crystal & symmetry & theory & density [g/cm³] & energy above competing phases [meV/atom] & cohesive energy [eV/atom] \\
\hline
triclinic Sc$_{2}$Ge$_{2}$TeF$_{13}$ & P$\bar{1}$, No. 2 & r²SCAN+rVV10 & 4.20 & 49 & 4.86 \\
La2ZrO5 & Pnma & DFT-r2SCAN & 5.65 & 23 & 7.21 \\